DFT results

Calculations on P2Pt6Sr (No. 205) with DFT-r2SCAN yield a mean Bader charge (Sr) of 1.48 e, a mean Bader charge (Pt) of -0.33 e and a mean Bader charge (P) of 0.24 e. With DFT-r2SCAN, we obtain for Ba2In4IrPt (No. 38) a calculated band gap with spin-orbit coupling of 0.00 eV.